Crystal & Symmetry & System & Theory & Calculated lowest direct band-gap energy E_dir [eV] \\
\hline
BaBiBO4 & C2/m & (001) surface, 12.8 Å film & HSE03 & 4.467 \\
CaSb2SnO6 & R3 & - & HSEsol & 4.317 \\